Simulation summary

ZrNb2Si (Cmcm) by r2SCAN => reflectance trough wavelength 440 nm, reflectivity at the dip wavelength 46 %
La3Rh4Ge4 (Immm) by r2SCAN => reflectance trough wavelength 570 nm, reflectivity at the dip wavelength 42 %